[r²SCAN] tetragonal ordered CdGe0.5Si0.5P2 (space group I-4, no. 82): energy of formation = -0.23 eV/atom
[r2SCAN+rVV10] monoclinic Ba6PPt (space group C2/m, no. 12): energy of formation = -0.59 eV/atom
[r²SCAN] tetragonal MnNbTa4 (space group P4/mmm, no. 123): energy of formation = 0.00 eV/atom
[r²SCAN] tetragonal Cu3Pd4Zn (space group I4/mmm, no. 139): energy of formation = -0.29 eV/atom
[r²SCAN] trigonal Ca14I14Li6P6S (space group P-3, no. 147): energy of formation = -1.62 eV/atom
[HSE] cubic AgBiSn (space group P-43m, no. 215) (remark: doubtful: it includes the strain energy of another functional's geometry): energy of formation = 0.11 eV/atom
[r²SCAN] orthorhombic Ag3NbO4 (space group Imm2, no. 44) (remark: doubtful: it relaxed to a cell whose proportions differ from the given one's by over 8%): energy of formation = -1.09 eV/atom
[r²SCAN] tetragonal F10Rb4Zn3 (space group I4/mmm, no. 139): energy of formation = -2.83 eV/atom
[r²SCAN] hexagonal BGe2V6 (space group P-62m, no. 189): energy of formation = -0.47 eV/atom
[r2SCAN+rVV10] tetragonal ordered Mg0.5Zn0.5Se (space group P-4m2, no. 115): energy of formation = -1.12 eV/atom
[r²SCAN] WC-type rhenium monocarbide: energy of formation = 0.19 eV/atom
[RPA@r2SCAN] rhombohedral Au4W (space group R-3m, no. 166): energy of formation = 0.20 eV/atom